First-principles data

Within r2SCAN meta-GGA, Ba$_{2}$NiPt$_{6}$P (R$\bar{3}$m) is found to have a DOS(E$_{F}$) of 0.44 per eV per atom. HfTi$_{2}$GeO$_{8}$ (P2/m) was studied in DFT (PBEsol), where its lowest ω$_{opt}$(Γ) (< 0 if imaginary) equals 49.13 cm-1. CrB-type ZrSi was studied in HSE06 hybrid DFT, where its electronic density of states near the Fermi level (within about 0.2 eV) equals 0.195 states/eV per atom and its avg. Fermi velocity v$_{F}$ equals 6.269 10⁵ m/s. Within r2SCAN meta-GGA, Tb$_{2}$FeNiC$_{2}$ (P4$_{2}$/mcm) (remark: 4f levels left out) is found to have a theoretical minimum vertical gap between the valence and conduction bands of 0.09 eV. ScPd$_{2}$Cu (I4/mmm) was studied in optB88-vdW, where its electronic density of states near the Fermi level (within about 0.2 eV) equals 0.316 states/eV per atom and its avg. Fermi velocity v$_{F}$ equals 6.657 10⁵ m/s. Within HSE06 hybrid DFT, a vacancy–F defect pair (VO–FO) in wurtzite BeO is found to have a binding energy E$_{b}$ (E$_{F}$ at the VBM, positive if bound) of -1.11 eV, a binding energy E$_{b}$ (E$_{F}$ at midgap, positive if bound) of 0.06 eV and a binding energy E$_{b}$ (neutral pair from neutral constituents, positive if bound) of 1.17 eV. Ti$_{2}$NbO$_{6}$ (P$\bar{3}$1m) was studied in r²SCAN+U, where its energy separation to the next valence band of the same spin equals 2.49 eV. Ag$_{2}$HgCl$_{4}$ (I$\bar{4}$) was studied in r²SCAN+rVV10, where its Cl-site V$_{zz}$ equals 12.3 ×10²¹ V/m², its asymmetry parameter η of the Cl EFG tensor equals 0.44, its abs(C$_{Q}$) for Cl equals 24.2 MHz and its highest-frequency Cl NQR line equals 12.5 MHz. La$_{4}$ZnSi (F$\bar{4}$3m) was studied in r2SCAN meta-GGA, where its 3p orbital population per Si atom (occupied states) equals 2.9 and its band center ε_3p − E$_{F}$ of occupied Si states equals -1.78 eV. Within r²SCAN with HSE06 band edges, an Al vacancy (VAl) in Al$_{2}$Se$_{3}$ (Cc) (site 4a at 0.16 0.4 0.49, in the growth that favours it most) (remark: further charges may be stable) is found to have a defect formation energy E^f for a mid-gap Fermi level of 0.47 eV. Within DFT (PBEsol), BaGa2 (I41/amd) is found to have a lowest ω$_{opt}$(Γ) (< 0 if imaginary) of 56.51 cm-1. Si at the P position (SiP) in BaAu$_{2}$P$_{4}$ (Fddd) was studied in HSE06 hybrid DFT, where its (0/−) thermodynamic transition level above the valence band edge equals 0.25 eV and its (0/−) thermodynamic transition level below the conduction band edge equals 0.44 eV. Mn(SO$_{4}$)Cl (C2/c) was studied in r²SCAN+U, where its CBM effective mass equals 5.80 mₑ. poitevinite (CuSO$_{4}$·H$_{2}$O) was studied in r²SCAN+rVV10, where its energy separation to the next valence band of the same spin equals 0.08 eV. Within r2SCAN meta-GGA, V substituting for Mo in Ti2MoPd (P4/mmm) (1 in 8) is found to have a ΔE$_{sub}$ of 0.35 eV. The (010) facet of CaCe$_{2}$ThN$_{4}$ (Cmmm) was studied in r2SCAN meta-GGA, where its surface energy σ equals 0.81 J/m2.